[r²SCAN] PbCrPuO6 (space group P-31c): m_h (∥ ab) = 3.3 m_0, hole mass parallel to the c-axis = 5.2 m_0